Formula & Space group & Method & Remark & Result \\
\hline
SnICl & Pmmn & rev-vdW-DF2 & - & unit cell volume (6 atoms) 219.1 Å³; volume per atom 36.51 Å³ \\
tetragonal Cs$_2$ThIBr$_5$ & I4mm, #107 & PBEsol & - & cell volume V (18 atoms) 720.0 Å³ \\
orthorhombic Hf$_3$Zr$_6$N & Cmc2$_1$, #36 & SevenNet-0 (machine-learned potential) & - & volume of the conventional unit cell (40 atoms) 855.3 Å³; volume per atom 21.38 Å³ \\
tetragonal MgHg$_2$Be$_2$Te$_5$ & I$\bar{4}$m2, #119 & PBEsol & - & unit-cell volume (20 atoms) 578.8 Å³; volume per atom 28.94 Å³ \\
hexagonal CaNi$_5$ & P6/mmm, #191 & LDA & doubtful & unit cell volume 75.35 Å³; number of formula units Z 1 \\
tetragonal Mn$_3$Ga & P4mm, #99 & r2SCAN & - & unit cell volume (Z = 1) 57.00 Å³ \\
cubic TaGa$_4$ & Im$\bar{3}$m, #229 & r2SCAN & - & volume of the unit cell 217.2 Å³; number of atoms in the cell 10 \\
rhombohedral Mn$_2$Ni$_8$Ga$_3$Al$_2$Si & R$\bar{3}$m, #166 & r2SCAN & - & cell volume (hexagonal axes) 563.0 Å³; number of atoms in the cell 48 \\
tetragonal Ti$_4$Rh$_5$In & P4/mmm, #123 & r2SCAN & - & unit cell volume 151.3 Å³; number of formula units Z 1 \\
monoclinic La$_3$YLu$_2$Se$_3$S$_3$ & Cm, #8 & r2SCAN & - & unit-cell volume 577.2 Å³; number of formula units Z 2 \\
orthorhombic ThNi$_5$Si$_3$ & Pnma, #62 & r2SCAN & - & unit cell volume (Z = 4) 479.5 Å³; volume per atom 13.32 Å³ \\
tetragonal indium niobate & I$\bar{4}$m2, #119 & PBEsol & - & cell volume V 166.1 Å³; number of atoms in the cell 12 \\
monoclinic Hf$_5$S & C2/m, #12 & HSE06 & - & cell volume (12 atoms) 255.5 Å³ \\
monoclinic K$_2$Cr$_3$SbO$_8$ & P2$_1$/c, #14 & r²SCAN+U & - & unit cell volume 394.8 Å³; number of atoms in the cell 28 \\
monoclinic Ir$_3$Zn$_7$ & C2/m, #12 & r2SCAN & - & volume of the conventional unit cell (Z = 2) 272.7 Å³ \\
trigonal LiTlZn$_{14}$S$_{16}$ & P3m1, #156 & r²SCANh & - & unit cell volume 641.3 Å³; number of atoms in the cell 32 \\